First-principles data

| Formula | Symmetry | Case | Functional | Lattice thermal conductivity [W/(m K)] | Isotopically pure lattice thermal conductivity [W/(m K)] | Lattice thermal conductivity in 100 nm grains [W/(m K)] | Lattice thermal diffusivity [mm²/s] | Isochoric heat capacity [MJ/(m³ K)] | Heat capacity weighted anharmonic linewidth percent of frequency |
|---|---|---|---|---|---|---|---|---|---|
| SmMnSbO | P4/nmm, no. 129 | at 300 K | r2SCAN meta-GGA | 5.9 | 5.9 | 3.9 | 3.2 | 1.85 | 1.2 |